Calculated properties

crystal; symmetry; case; method; remark; result
rhombohedral In3B2As4Sb; R3m, no. 160; -; PBEsol; doubtful; density of states within about 0.2 eV of the Fermi level 0.099 states/eV per atom
trigonal Nb3SeICl6; P3m1, no. 156; -; r2SCAN+rVV10 shifted to the HSE06 gap; -; "computed onset above band gap 0.00 eV; onset of direct absorption at 10 per μm 1.83 eV; direct absorption at 589 nm 5.5 per μm; efficiency of an ideal solar cell 0.5 μm thick by direct absorption 28.0 %"
trigonal RbLiPuCl6; P-31c, no. 163; -; r2SCAN+rVV10; -; "electron density of states mass 21 m_e; effective density of conduction states at 300 K 2.4e+21 per cm³; distance to the next conduction band of its spin 0.00 eV; distance to the conduction bottom of the other spin 1.03 eV; hole mass 27 m_e; hole density of states mass 7.3 m_e"
KNa2AgCl4; Cmcm; -; r2SCAN+rVV10; -; "energy above hull 47 meV/atom; cohesive energy 3.22 eV/atom; density 2.83 g/cm³"
MnCr2VO6; P1; -; r2SCAN + spin-orbit coupling; -; "orbital moments (spins along [1 −0.72 0.14], Mn) -0.004 μB; orbital moments (spins along [1 −0.72 0.14], V) -0.021 μB; orbital moments (spins along [0.37 1 −0.32], Mn) -0.004 μB; orbital moments (spins along [0.37 1 −0.32], V) -0.022 μB"
orthorhombic PuAlB4; Pbam, no. 55; -; r2SCAN; -; "plasma frequency 0.73 eV; rms Fermi velocity 1.54 ×10⁵ m/s; resistivity times mean free path 230 ×10⁻¹⁶ Ω m²; lowest plasma frequency 0.37 eV; highest plasma frequency 1.11 eV; resistivity times mean free path along best axis 113 ×10⁻¹⁶ Ω m²"
monoclinic ZnIn4Ga5; C2, no. 5; -; r2SCAN; -; "plasma frequency 6.77 eV; rms Fermi velocity 9.50 ×10⁵ m/s; resistivity times mean free path 11.0 ×10⁻¹⁶ Ω m²; lowest plasma frequency 6.24 eV; highest plasma frequency 7.45 eV; resistivity times mean free path along best axis 9.58 ×10⁻¹⁶ Ω m²"
c-silicon; -; pair made of a phosphorus substitutional and interstitial silicon (P_Si–Si_i); HSE06; "P_Si–Si_i(+1) has rearranged away from the named sites; P_Si–Si_i(0) has rearranged away from the named sites"; "transition level above valence band (+1/0) 0.50 eV; transition level below conduction band (+1/0) 0.65 eV"
orthorhombic La4PdCu3; Pmm2, no. 25; -; r2SCAN; -; "density 7.00 g/cm³; energy above competing phases 16 meV/atom; cohesive energy 4.26 eV/atom; states at Fermi level 0.83 per eV per atom"
tetragonal SrCa2; I4/mmm, no. 139; -; r2SCAN; -; electrons outside the atoms per formula unit 0.07
orthorhombic ordered AlP0.5Sb0.5; Pmn21, no. 31; -; PBEsol; -; volume 24 Å³ per atom
monoclinic SrCeGe2O7; C2, no. 5; -; r2SCAN; -; "energy above hull 41 meV/atom; cohesive energy 5.66 eV/atom; density 4.83 g/cm³"
hexagonal LaAg3(CN)6·3H2O; P63/mcm, no. 193; -; r2SCAN+rVV10; -; "gap slope with pressure -186 meV/GPa; computed gap slope with log volume 4.28 eV; computed least direct gap slope with log volume 4.28 eV; hydrostatic bulk modulus 23.0 GPa"
monoclinic MoPt2Se6; C2/m, no. 12; -; r2SCAN+rVV10; -; net moment 0.2 μB per atom
tetragonal Ba2RhIrGe2; P-4m2, no. 115; -; r2SCAN+rVV10; -; "field gradient's asymmetry (Ba) 0.09; field gradient Vzz (Rh) 1.61 ×10²¹ V/m²; field gradient's asymmetry (Rh) 0.00; field gradient Vzz (Ge) 1.32 ×10²¹ V/m²; quadrupole coupling size (Ge) 6.26 MHz; highest NQR line (Ge) 1.04 MHz"
cubic TiRhAs; F-43m, no. 216; -; LDA; -; hole mass (harmonic mean over directions) 0.586 m_e
rhombohedral Sn3TeSe8; R-3m, no. 166; antimony atom occupying a tellurium lattice site (Sb_Te), in the growth that favours it most; r2SCAN+rVV10 with HSE06 band edges; further charges may be stable; formation energy with Fermi level in mid gap 0.07 eV
Ba2Mg2Al15; R-3m; -; r2SCAN; -; "elastic constant (C11) 116 GPa; elastic constant (C12) 36.1 GPa; elastic constant (C13) 35.8 GPa; elastic constant (C33) 100 GPa; elastic constant (C44) 29.2 GPa; elastic constant (C14) -5.0 GPa"
orthorhombic Mg3Pd2In9; Immm, no. 71; -; r2SCAN; -; "mean Bader basin volume (Mg) 9.1 Å³; mean Bader basin volume (Pd) 23.3 Å³; mean Bader basin volume (In) 27.2 Å³"
tetragonal La10Sn4O3; I4/mmm, no. 139; -; r2SCAN; -; "mean Bader charge (La) 1.22 e; mean Bader charge (Sn) -1.95 e; mean Bader charge (O) -1.47 e"
LiNbO3-type zinc metastannate; -; free carriers (electrons); PBEsol on HSE06 bands; -; "drift mobility at 300 K 240 cm²/(V s); weighted mobility at 300 K 28 cm²/(V s); diffusion coefficient at 300 K 6.2 cm²/s; momentum relaxation time at 300 K 34 fs; acoustic branches share of resistance to nearest 5 percent 5; conductivity mass at 300 K 0.25 m_e"
rhombohedral BiNi2InO6; R3, no. 146; -; r2SCAN+DMFT at 600 K with no U on the anions; as a metal, which may be false; "weight of the conductivity under 0.5 eV by DMFT, as a share of the bands' 9 %; daylight transmittance of a metal's 10 nm film by DMFT 72 %; solar absorptance of a metal's flat surface by DMFT 80 %; absorption coefficient at 633 nm by DMFT 10.3 per μm; reflectance at 633 nm by DMFT 19 %; gap of the paramagnet in DMFT's optics 0.0 eV"
Mg4Sc3S8; C2/m; -; r2SCAN; -; "electrons per atom (filled shells, Sc 3d) 1.7; electrons per atom (filled shells, S 3p) 5.1; band centre from the Fermi level (filled shells, S 3p) -4.42 eV"
orthorhombic Ta3FeRu2; Cmmm, no. 65; -; r2SCAN; -; "colour CIELAB (L*) 77; colour CIELAB (a*) 0.00; colour CIELAB (b*) -1; colour CIELAB (C*) 1"
La3AgGeS7; P63; -; r2SCAN; -; "electron Frohlich coupling 1.87; electron polaron binding 61 meV; electron polaron mass 1.5 m_e; hole Frohlich coupling 2.04; hole polaron binding 67 meV; hole polaron mass 1.9 m_e"
a-InSbTe (atomic ratio In:Sb:Te = 19:8:73); -; -; r2SCAN with HSE06's shift; "a learned potential made the glass; this method failed a lab check: Tauc gap, between like materials"; computed Tauc gap 0.735 eV
monoclinic Ca2Ir2InGe3; Cm, no. 8; -; r2SCAN; -; "colour CIELAB (L*) 73; colour CIELAB (a*) 2; colour CIELAB (b*) 5; colour CIELAB (C*) 5"
Ni5Si; -; thin film exposing the (010) face, about 11 Å thick; PBEsol; -; net moment 0.2 μB per atom
K2LaBiTe4; P2/m; -; r2SCAN+rVV10; -; "vibrational free energy (50 K) 15 meV/atom; vibrational free energy (100 K) 7 meV/atom; vibrational free energy (200 K) -25 meV/atom; vibrational free energy (298 K) -69 meV/atom; vibrational free energy (600 K) -248 meV/atom; vibrational free energy (1000 K) -546 meV/atom"
triclinic ZnIn2Te3S; P1, no. 1; -; r2SCAN+rVV10; -; "quadrupole coupling size (S) 15.5 MHz; highest NQR line (S) 7.89 MHz"
monoclinic MgSb4Se7; C2/m, no. 12; -; r2SCAN + spin-orbit coupling; The undoped crystal's own electrons and holes change the coefficient by 10 μV/K or more up to 10¹⁸ per cm³ at 600 K and up to 10¹⁹ at 900 K, and the second set's often at heavier doping and lower temperature too. Those values, of which some even have their sign reversed, hang on the gap, and on giving electrons and holes the same relaxation time. r2SCAN usually makes a gap too narrow. HSE06 gives these bands a gap of 0.57 eV; "undoped Seebeck coefficient (third, 300 K) -77 μV/K; undoped Seebeck coefficient (third, 600 K) -21 μV/K; undoped Seebeck coefficient (third, 900 K) -11 μV/K"
γ-tantalum oxynitride; -; interstitial tantalum (Ta_i); r2SCAN with HSE06 band edges; further charges may be stable; "transition level above valence band (+5/+3) 2.38 eV; transition level below conduction band (+5/+3) 0.99 eV; transition level above valence band (+3/+2) 2.92 eV; transition level above valence band (+2/+1) 2.99 eV; transition level below conduction band (+2/+1) 0.38 eV"